crystal & space group & functional & ⟨V$_{Bader}$⟩(Li) [Å3] & ⟨V$_{Bader}$⟩(Ba) [Å3] & ⟨V$_{Bader}$⟩(La) [Å3] & ⟨V$_{Bader}$⟩(Te) [Å3] \\
\hline
LaBaLiTe$_3$ & Cmcm & r2SCAN+rVV10 & 3.9 & 29.6 & 23.4 & 49.9 \\